Simulation summary

Ag2AlBSe4 (space group I-4) by r2SCAN -> crystal density 5.42 g/cc, formation energy ΔE_cp relative to the most competing phases 38 meV atom⁻¹, cohesion energy 3.63 eV atom⁻¹
CaZrIr2Al (space group I-4m2) by r2SCAN -> unscreened Drude plasma frequency ħω_p 3.45 eV, lowest of the three principal unscreened plasma energies 3.35 eV, energy of the lowest plasmon mode 14.37 eV, total solar absorptance of an opaque surface 49 %, visible transmittance T_vis at a film thickness of 10 nm 28 %, spectral extent of optical hyperbolicity 0.00 eV